Computed values

[vdW-DF3-opt1] Bi₂Se (P3̄m1): cell volume V = 279.2 Å³, number of formula units Z = 3
[DFT (r2SCAN)] NaIrF₆ (R3̄) (remark: doubtful: two programs disagree under PBEsol): cell volume V (hexagonal axes) = 346.1 Å³, number of formula units Z = 3
[DFT-LDA] YCuSe₂ (R3̄m): cell volume V (hexagonal axes, 12 atoms) = 326.8 Å³
[DFT (r2SCAN)] VMnP₂ (P3̄m1): cell volume V = 56.40 Å³, number of atoms in the cell = 4
[hybrid DFT (HSE06)] Sr3AlO (Pm-3m): cell volume V = 138.5 Å³, number of formula units Z = 1
[r2SCAN+rVV10] CuMg₂AlSe₄ (Pmn2₁): cell volume V (Z = 2) = 378.9 Å³
[r2SCAN+rVV10] USn₄Se₇ (Cm): cell volume V = 686.6 Å³, number of atoms in the cell = 24
[rev-vdW-DF2] Zn₂PbTe₃ (P3m1): cell volume V = 203.6 Å³, number of formula units Z = 1
[DFT (r2SCAN)] Sr₃CaIr₂O₉ (P2₁/c): cell volume V = 790.8 Å³, number of atoms in the cell = 60
[DFT (r2SCAN)] YFeSi₂ (P2₁/m): cell volume V (8 atoms) = 130.2 Å³
[rev-vdW-DF2] ZnGeO₂ (Cmc2₁): cell volume V (Z = 4) = 190.5 Å³
[r2SCAN+U] MnVF₈ (C2/m): cell volume V (20 atoms) = 255.4 Å³